Crystal; Symmetry; Functional; Bandgap pressure coefficient α_P [meV/GPa]; Calculated band gap volume deformation potential [eV]; Calculated volume deformation potential of the minimum direct band gap [eV]; Bulk modulus B [GPa]
triclinic Au2 F8 Pt1; P-1; r2SCAN+rVV10; 50.3; -2.13; -2.21; 42.4
orthorhombic La1 O12 Y7; I2₁2₁2₁; r2SCAN meta-GGA; 18.0; -2.59; -3.49; 144